Simulation summary

[r²SCAN+rVV10] Fe2RbCsSe4 (space group C2): enthalpy of formation = -0.95 eV/atom
[r²SCAN+rVV10] LiTlPu2Te4 (space group Cm): E_VBM − E_VBM(opposite spin) = 0.01 eV, energy of the other spin channel's band edge above the conduction band minimum = 0.00 eV
[r2SCAN] Rh3TbB2 (space group P6/mmm) (remark: metallic, and in good metals electrons carry most of the heat): bulk-to-shear modulus ratio = 1.99, longitudinal speed of sound = 6.04 km s⁻¹, transverse speed of sound = 3.31 km s⁻¹, mean sound speed = 3.70 km s⁻¹, Debye temperature TD = 467 K, glass limit of κ_lat = 1.3 W/mK
[r²SCAN+U] Co2P3O10 (space group P21/m): m*_DOS (electrons) = 10 m0, effective conduction band density of states (300 K) = 8e+20 cm^-3, energy difference from the first conduction band to the next with the same spin = 0.00 eV, hole effective mass mh* = 2.6 m0, density of states effective mass of holes = 11 m0, effective density of states for holes at T = 300 K = 8.8e+20 cm^-3
[vdW-DF2] CrTlO2Cl2 (space group Pmm2), atomically thin sheet, 1L nanosheet: cleaving energy = 0.22 J/m^2
[r²SCAN+rVV10] Sn2AuAgSe4 (space group Fmm2): Vzz at the Ag nucleus = -6.03 ×10²¹ V/m², ηQ(Ag) = 0.28, Vzz at the Sn nucleus = -5.14 ×10²¹ V/m², ηQ(Sn) = 0.93
[r2SCAN] Ta4C3N (space group Pm-3m), dilute limit of Ge doping (remark: it replaces Ta; with a chemical potential of -1.38 eV for the replaced atom): solution energy relative to the elemental solute = 2.80 eV
[LDA] Rh2AlSc (space group Immm): density of states within about 0.4 eV of the Fermi energy = 0.232 states/eV per atom
[r2SCAN] Hf3TiO8 (space group P-1): Fröhlich-model mass m* of valence-band holes = 3.3 m0, Fröhlich effective mass for electrons = 10 m0
[r2SCAN] V2PbNa2O7 (space group R32): conduction-band effective mass = 5.60 m0
[r²SCAN+rVV10] In3Na2KCl6 (space group C2/m): enthalpy of formation = -1.55 eV/atom
[r2SCAN] PtBiSrO6 (space group P312): K0 = 93 GPa
[r2SCAN] PbIr2Ce2 (space group P4/mbm): Pb 6s PDOS per atom integrated over occupied states = 1.5, occupied Pb 6s band centre relative to EF = -8.95 eV, Pb 6p PDOS per atom integrated over occupied states = 2.4, occupied Pb 6p band centre relative to EF = -2.70 eV
[r²SCAN+rVV10] BaNa2O2 (space group P-3m1): volume = 16.6 Å³/atom
[PBEsol] arsenopyrite-type IrN2, +1.2% (010) biaxial strain (remark: without LO-TO splitting): highest Γ-point phonon frequency = 845 1/cm
[r2SCAN] Os2Zr (space group P63/mmc), (10-12) surface: surface energy γ = 2.74 J/m^2